* tetragonal Ge3W5 (space group I4/mcm), at a temperature of 300 K: r2SCAN (remark: metallic, and in good metals electrons carry most of the heat; the lattice part leaves out scattering by electrons, so may be too high) lattice heat conductivity 4.4 W/mK, κ_L (isotopically pure) 4.7 W/mK, lattice thermal conductivity of a polycrystal with 100 nm grains 3.3 W/mK, thermal diffusivity due to phonons 1.7 mm²/s, constant-volume volumetric heat capacity ρc_v 2.59 MJ/(m³ K), heat-capacity-weighted mean anharmonic linewidth relative to frequency (%) 1.5
* orthorhombic calcium selenite (space group Pnma), at a temperature of 600 K: r2SCAN lattice heat conductivity 2.6 W/mK, κ_L (isotopically pure) 2.6 W/mK, lattice thermal conductivity of a polycrystal with 100 nm grains 2.3 W/mK, thermal diffusivity due to phonons 0.97 mm²/s, constant-volume volumetric heat capacity ρc_v 2.67 MJ/(m³ K), heat-capacity-weighted mean anharmonic linewidth relative to frequency (%) 4.8
* scheelite-type barium molybdate, at a temperature of 300 K: r2SCAN lattice heat conductivity 2.6 W/mK, κ_L (isotopically pure) 2.6 W/mK, lattice thermal conductivity of a polycrystal with 100 nm grains 2.1 W/mK, thermal diffusivity due to phonons 1.3 mm²/s, constant-volume volumetric heat capacity ρc_v 1.91 MJ/(m³ K), heat-capacity-weighted mean anharmonic linewidth relative to frequency (%) 2.4
* monoclinic C7Y4 (space group P2_1/c), at a temperature of 600 K: r2SCAN lattice heat conductivity 2.5 W/mK, κ_L (isotopically pure) 2.5 W/mK, lattice thermal conductivity of a polycrystal with 100 nm grains 2.1 W/mK, thermal diffusivity due to phonons 1.0 mm²/s, constant-volume volumetric heat capacity ρc_v 2.51 MJ/(m³ K), heat-capacity-weighted mean anharmonic linewidth relative to frequency (%) 3.7